DFT results

Calculations on CrSnS₂ (chromium tin sulfide) (R3̄m) (spins parallel) with optPBE-vdW yield a magnetization M of 0.7 μ_B/atom.
Calculations on a disordered solid solution of Ba₄GeAs₂P₂ (P4̄3n) with r2SCAN+rVV10 yield a ΔH_mix of 1.9 meV per atom, a symmetric Margules parameter W of 0.017 eV per shared site, a density ρ of 4.76 g/cc and a relative volume of mixing ΔV_mix/V_Vegard of 0.0 %.
Calculations on Ba₂AcNbO₆ (barium actinium niobium oxide) (R3̄) with r2SCAN yield a calculated lowest direct bandgap of 3.82 eV and a calculated band gap including spin-orbit coupling of 3.61 eV.
With r2SCAN+rVV10, we obtain for glassy 94SiO₂-6ZrO₂ (mol%) (remark: a learned potential made the glass; this method failed its lab check; its conductivities tend to be low) a kAF (T = 600 K) of 1.07 W/(m K).
Calculations on A15 Mo₃Ir (-2% uniaxial strain along [111]) with PET-OMat-S (machine-learned potential) (remark: without LO-TO splitting) yield a maximum zone-center phonon frequency (no LO-TO splitting) of 268 cm^-1.
Calculations on intermetallic TaNbZn₄ (F4̄3m) with r2SCAN yield a calculated band gap including spin-orbit coupling of 0.00 eV.
Calculations on intermetallic Ta₃Nb (Fm3̄m) with r2SCAN yield an interband contribution to ε2 at 0.5 eV of 5.5, an interband contribution to ε2 at 0.75 eV of 4.5, an interband contribution to ε2 at 1 eV of 5.9, an interband contribution to ε2 at 1.25 eV of 7.6, an interband contribution to ε2 at 1.5 eV of 7.6 and an interband contribution to ε2 at 2 eV of 7.1.
Calculations on MgAl2Si2 (P-3m1) with r2SCAN yield a centroid of the phonon DOS of 244 cm^-1, a Debye temperature ΘD based on the mean phonon frequency ⟨ω⟩ of 469 K, a width of the largest phonon bandgap of 15 cm^-1, a zero-point energy correction of 45.4 meV per atom and a specific heat cv at 298 K of 0.815 J/g·K.
With r2SCAN+rVV10, we obtain for C₁₁H₁₁N₃O₄ (P1̄) an elastic stiffness constant C45 of 0.5 GPa, an elastic stiffness constant C46 of 0.8 GPa and an elastic stiffness constant C56 of -0.7 GPa.
Calculations on RbKH₂I₄ (I422) (I422 order with 100% unlike pairs) with r2SCAN yield a volume per atom of 37 Å³ per atom.
With PBEsol, we obtain for intermetallic Ni₅Co₂Cu₄ (Cm) a DOS within ~0.4 eV of EF of 1.132 states/eV per atom, an electron spin polarization in an energy window around EF of -62.36 % and a highest spin magnetic moment among all atomic sites of 1.718 Bohr magnetons.
Calculations on Mg on Al's site in CuAlSeS (I212121) with r2SCAN with HSE06 band edges yield an acceptor ionization energy (0/-1) of 0.15 eV and a (0/-1) charge transition level below the CBM of 2.47 eV.
Calculations on CoNi₃Ge₂Si₂ (Pm) with MACE-MPA-0 (machine-learned potential) (remark: without LO-TO splitting) yield a maximum zone-center phonon frequency (no LO-TO splitting) of 338 cm^-1.
Calculations on intermetallic TiNi₁₅Sn₄ (P4/mmm) with r2SCAN yield a bulk modulus of 192 GPa.
With r2SCAN, we obtain for the (011) surface of Mn2CoIn (Imm2) (ending in half a plane of Mn over In) a work function Φ of 3.9 eV.
With r2SCAN+rVV10 with HSE06 band edges, we obtain for P-43m Cu3TaSe4(100) on F-43m BeSe(100) a valence-band offset (Cu₃TaSe₄ minus BeSe) of -0.65 eV and a conduction-band offset (Cu₃TaSe₄ minus BeSe) of -1.59 eV.